HSE06 + SOC run on Ba2TiSe3S [Immm] finished: undoped electrical conductivity over relaxation time at 300 K = 0.0026 ×10¹⁸ per Ω m s, undoped electrical conductivity over relaxation time at 600 K = 0.26 ×10¹⁸ per Ω m s, undoped electrical conductivity over relaxation time at 900 K = 1.5 ×10¹⁸ per Ω m s
HSE06 + SOC run on Zn2GeTe4 [I-42m] finished: a-axis electrical conductivity per relaxation time σ/τ of the undoped material at 600 K = 0.00077 ×10¹⁸ per Ω m s, a-axis electrical conductivity per relaxation time σ/τ of the undoped material at 900 K = 0.026 ×10¹⁸ per Ω m s, intrinsic c-axis conductivity normalised by the relaxation time τ at 600 K = 0.00068 ×10¹⁸ per Ω m s, intrinsic c-axis conductivity normalised by the relaxation time τ at 900 K = 0.022 ×10¹⁸ per Ω m s
r²SCAN + SOC run on Y4N2Se2S [C2/m] finished: intrinsic conductivity per unit relaxation time (σ/τ) along the best-conducting principal axis at T = 900 K = 0.00024 ×10¹⁸ per Ω m s, second-highest principal conductivity over scattering time at 900 K without doping = 0.00014 ×10¹⁸ per Ω m s, σ3/τ (undoped, 900 K) = 5.4e-05 ×10¹⁸ per Ω m s
r²SCAN + SOC run on HgCd3Te4 [P-4m2] (remark: The undoped crystal's own electrons and holes change the coefficient by 10 μV/K or more up to 10¹⁸ per cm³ at 600 K and up to 10¹⁹ at 900 K, and the second set's often at heavier doping and lower temperature too. Those values, of which some even have their sign reversed, hang on the gap, and on giving electrons and holes the same relaxation time. r2SCAN usually makes a gap too narrow. HSE06 gives these bands a gap of 0.84 eV) finished: undoped electrical conductivity over relaxation time at 300 K = 8.6e-05 ×10¹⁸ per Ω m s, undoped electrical conductivity over relaxation time at 600 K = 0.026 ×10¹⁸ per Ω m s, undoped electrical conductivity over relaxation time at 900 K = 0.22 ×10¹⁸ per Ω m s
r²SCAN + SOC run on Ag2InGaO4 [P-3m1] (remark: The undoped crystal's own electrons and holes change the coefficient by 10 μV/K or more up to 10¹⁸ per cm³ at 600 K and up to 10¹⁹ at 900 K, and the second set's often at heavier doping and lower temperature too. Those values, of which some even have their sign reversed, hang on the gap, and on giving electrons and holes the same relaxation time. r2SCAN usually makes a gap too narrow. HSE06 gives these bands a gap of 1.74 eV) finished: undoped electrical conductivity over relaxation time at 600 K = 0.0046 ×10¹⁸ per Ω m s, undoped electrical conductivity over relaxation time at 900 K = 0.11 ×10¹⁸ per Ω m s
r²SCAN + SOC run on SbTeSe [C2/m] (remark: The undoped crystal's own electrons and holes change the coefficient by 10 μV/K or more up to 10¹⁹ per cm³ at 300 K, up to 10²⁰ at 600 K and up to 10²⁰ at 900 K, and the second set's often at heavier doping and lower temperature too. Those values, of which some even have their sign reversed, hang on the overlap, and on giving electrons and holes the same relaxation time. r2SCAN can close a real gap. HSE06 gives these bands a gap of 0.21 eV) finished: σ3/τ (undoped, 300 K) = 0.92 ×10¹⁸ per Ω m s, σ3/τ (undoped, 600 K) = 2.9 ×10¹⁸ per Ω m s, σ3/τ (undoped, 900 K) = 6.0 ×10¹⁸ per Ω m s
HSE06 + SOC run on Bi3AsTe3 [P2_1/m] finished: σ3/τ (undoped, 300 K) = 2.6 ×10¹⁸ per Ω m s, σ3/τ (undoped, 600 K) = 8.5 ×10¹⁸ per Ω m s, σ3/τ (undoped, 900 K) = 16 ×10¹⁸ per Ω m s
r²SCAN + SOC run on AlTaS4 [P2/m] (remark: The undoped crystal's own electrons and holes change the coefficient by 10 μV/K or more up to 10¹⁸ per cm³ at 300 K, up to 10²⁰ at 600 K and up to 10²⁰ at 900 K, and the second set's often at heavier doping and lower temperature too. Those values, of which some even have their sign reversed, hang on the gap, and on giving electrons and holes the same relaxation time. r2SCAN usually makes a gap too narrow. HSE06 gives these bands a gap of 0.55 eV) finished: σ3/τ (undoped, 300 K) = 0.021 ×10¹⁸ per Ω m s, σ3/τ (undoped, 600 K) = 0.47 ×10¹⁸ per Ω m s, σ3/τ (undoped, 900 K) = 1.7 ×10¹⁸ per Ω m s
r²SCAN + SOC run on rhombohedral tetraboron carbide finished: a-axis electrical conductivity per relaxation time σ/τ of the undoped material at 900 K = 0.00040 ×10¹⁸ per Ω m s, intrinsic c-axis conductivity normalised by the relaxation time τ at 900 K = 0.00070 ×10¹⁸ per Ω m s
r²SCAN + SOC run on zirconium silicon sulfide [P4/nmm] (remark: The undoped crystal's own electrons and holes change the coefficient by 10 μV/K or more up to 10²⁰ per cm³ at 300 K, up to 10²¹ at 600 K and up to 10²¹ at 900 K, and the second set's often at heavier doping and lower temperature too. Those values hang on the overlap, and on giving electrons and holes the same relaxation time. r2SCAN can close a real gap) finished: a-axis electrical conductivity per relaxation time σ/τ of the undoped material at 600 K = 190 ×10¹⁸ per Ω m s, a-axis electrical conductivity per relaxation time σ/τ of the undoped material at 900 K = 240 ×10¹⁸ per Ω m s, intrinsic c-axis conductivity normalised by the relaxation time τ at 900 K = 30 ×10¹⁸ per Ω m s
r²SCAN + SOC run on NdZnPO [R-3m] finished: a-axis electrical conductivity per relaxation time σ/τ of the undoped material at 900 K = 0.0023 ×10¹⁸ per Ω m s, intrinsic c-axis conductivity normalised by the relaxation time τ at 900 K = 0.00039 ×10¹⁸ per Ω m s
HSE06 + SOC run on Sr3GeN3 [R-3] finished: a-axis electrical conductivity per relaxation time σ/τ of the undoped material at 600 K = 0.0027 ×10¹⁸ per Ω m s, a-axis electrical conductivity per relaxation time σ/τ of the undoped material at 900 K = 0.062 ×10¹⁸ per Ω m s, intrinsic c-axis conductivity normalised by the relaxation time τ at 600 K = 0.0039 ×10¹⁸ per Ω m s, intrinsic c-axis conductivity normalised by the relaxation time τ at 900 K = 0.085 ×10¹⁸ per Ω m s
HSE06 + SOC run on AgGaSnTe4 [I-4] finished: undoped electrical conductivity over relaxation time at 600 K = 0.00021 ×10¹⁸ per Ω m s, undoped electrical conductivity over relaxation time at 900 K = 0.0095 ×10¹⁸ per Ω m s
r²SCAN + SOC run on PbSnTe2 [P4/mmm] (remark: The undoped crystal's own electrons and holes change the coefficient by 10 μV/K or more up to 10¹⁹ per cm³ at 300 K, up to 10¹⁹ at 600 K and up to 10²⁰ at 900 K, and the second set's often at heavier doping and lower temperature too. Those values hang on the gap, and on giving electrons and holes the same relaxation time. r2SCAN usually makes a gap too narrow. HSE06 gives these bands a gap of 0.04 eV) finished: undoped electrical conductivity over relaxation time at 600 K = 4.9 ×10¹⁸ per Ω m s, undoped electrical conductivity over relaxation time at 900 K = 9.4 ×10¹⁸ per Ω m s
r²SCAN + SOC run on In2GeSe4 [C2/m] (remark: The undoped crystal's own electrons and holes change the coefficient by 10 μV/K or more up to 10¹⁹ per cm³ at 600 K and up to 10²⁰ at 900 K, and the second set's often at heavier doping and lower temperature too. Those values, of which some even have their sign reversed, hang on the gap, and on giving electrons and holes the same relaxation time. r2SCAN usually makes a gap too narrow. HSE06 gives these bands a gap of 0.56 eV) finished: undoped electrical conductivity over relaxation time at 300 K = 0.013 ×10¹⁸ per Ω m s, undoped electrical conductivity over relaxation time at 600 K = 0.60 ×10¹⁸ per Ω m s, undoped electrical conductivity over relaxation time at 900 K = 2.8 ×10¹⁸ per Ω m s
r²SCAN + SOC run on Ta3S2 [Aem2] (remark: The undoped crystal's own electrons and holes change the coefficient by 10 μV/K or more up to 10²⁰ per cm³ at 300 K, up to 10²⁰ at 600 K and up to 10²¹ at 900 K, and the second set's often at heavier doping and lower temperature too. Those values hang on the overlap, and on giving electrons and holes the same relaxation time. r2SCAN can close a real gap. HSE06 gives these bands no gap) finished: a-axis electrical conductivity per relaxation time σ/τ of the undoped material at 300 K = 8.3 ×10¹⁸ per Ω m s, a-axis electrical conductivity per relaxation time σ/τ of the undoped material at 600 K = 12 ×10¹⁸ per Ω m s, a-axis electrical conductivity per relaxation time σ/τ of the undoped material at 900 K = 14 ×10¹⁸ per Ω m s, intrinsic electrical conductivity in the b direction divided by the relaxation time at 300 K = 1.8 ×10¹⁸ per Ω m s, intrinsic electrical conductivity in the b direction divided by the relaxation time at 600 K = 2.3 ×10¹⁸ per Ω m s, intrinsic electrical conductivity in the b direction divided by the relaxation time at 900 K = 3.0 ×10¹⁸ per Ω m s
HSE06 + SOC run on Ba2Ca2Bi2Se [I4/mmm] finished: undoped electrical conductivity over relaxation time at 300 K = 0.00022 ×10¹⁸ per Ω m s, undoped electrical conductivity over relaxation time at 600 K = 0.049 ×10¹⁸ per Ω m s, undoped electrical conductivity over relaxation time at 900 K = 0.36 ×10¹⁸ per Ω m s
HSE06 + SOC run on Ca3W2N6 [I4/mmm] finished: a-axis electrical conductivity per relaxation time σ/τ of the undoped material at 300 K = 120 ×10¹⁸ per Ω m s, a-axis electrical conductivity per relaxation time σ/τ of the undoped material at 600 K = 130 ×10¹⁸ per Ω m s, a-axis electrical conductivity per relaxation time σ/τ of the undoped material at 900 K = 130 ×10¹⁸ per Ω m s
HSE06 + SOC run on Ge8Se7S [P-1] finished: intrinsic conductivity per unit relaxation time (σ/τ) along the best-conducting principal axis at T = 900 K = 0.0044 ×10¹⁸ per Ω m s, second-highest principal conductivity over scattering time at 900 K without doping = 0.0023 ×10¹⁸ per Ω m s, σ3/τ (undoped, 900 K) = 0.0016 ×10¹⁸ per Ω m s
r²SCAN + SOC run on BaAuScSe3 [P2_1/m] (remark: The undoped crystal's own electrons and holes change the coefficient by 10 μV/K or more up to 10¹⁹ per cm³ at 600 K and up to 10²⁰ at 900 K, and the second set's often at heavier doping and lower temperature too. Those values, of which some even have their sign reversed, hang on the gap, and on giving electrons and holes the same relaxation time. r2SCAN usually makes a gap too narrow. HSE06 gives these bands a gap of 0.87 eV) finished: intrinsic conductivity per unit relaxation time (σ/τ) along the best-conducting principal axis at T = 300 K = 0.0022 ×10¹⁸ per Ω m s, intrinsic conductivity per unit relaxation time (σ/τ) along the best-conducting principal axis at T = 600 K = 0.23 ×10¹⁸ per Ω m s, intrinsic conductivity per unit relaxation time (σ/τ) along the best-conducting principal axis at T = 900 K = 1.3 ×10¹⁸ per Ω m s, second-highest principal conductivity over scattering time at 300 K without doping = 0.0010 ×10¹⁸ per Ω m s, second-highest principal conductivity over scattering time at 600 K without doping = 0.13 ×10¹⁸ per Ω m s, second-highest principal conductivity over scattering time at 900 K without doping = 0.76 ×10¹⁸ per Ω m s
r²SCAN + SOC run on BaMg2Sn2 [P4/nmm] (remark: The undoped crystal's own electrons and holes change the coefficient by 10 μV/K or more up to 10²¹ per cm³ at 300 K, up to 10²¹ at 600 K and up to 10²¹ at 900 K, and the second set's often at heavier doping and lower temperature too. Those values, of which some even have their sign reversed, hang on the overlap, and on giving electrons and holes the same relaxation time. r2SCAN can close a real gap. HSE06 gives these bands no gap) finished: undoped electrical conductivity over relaxation time at 300 K = 180 ×10¹⁸ per Ω m s, undoped electrical conductivity over relaxation time at 600 K = 180 ×10¹⁸ per Ω m s, undoped electrical conductivity over relaxation time at 900 K = 180 ×10¹⁸ per Ω m s
HSE06 + SOC run on Bi3CuS5 [C2/m] finished: undoped electrical conductivity over relaxation time at 300 K = 0.0017 ×10¹⁸ per Ω m s, undoped electrical conductivity over relaxation time at 600 K = 0.14 ×10¹⁸ per Ω m s, undoped electrical conductivity over relaxation time at 900 K = 0.75 ×10¹⁸ per Ω m s
r²SCAN + SOC run on BaPt4As6 [C2/c] (remark: The undoped crystal's own electrons and holes change the coefficient by 10 μV/K or more up to 10¹⁸ per cm³ at 600 K and up to 10¹⁹ at 900 K, and the second set's often at heavier doping and lower temperature too. Those values, of which some even have their sign reversed, hang on the gap, and on giving electrons and holes the same relaxation time. r2SCAN usually makes a gap too narrow. HSE06 gives these bands a gap of 0.64 eV) finished: σ3/τ (undoped, 300 K) = 0.00028 ×10¹⁸ per Ω m s, σ3/τ (undoped, 600 K) = 0.064 ×10¹⁸ per Ω m s, σ3/τ (undoped, 900 K) = 0.49 ×10¹⁸ per Ω m s
HSE06 + SOC run on Mg2ZnN2 [I4/mmm] finished: a-axis electrical conductivity per relaxation time σ/τ of the undoped material at 900 K = 0.0080 ×10¹⁸ per Ω m s, intrinsic c-axis conductivity normalised by the relaxation time τ at 900 K = 0.0063 ×10¹⁸ per Ω m s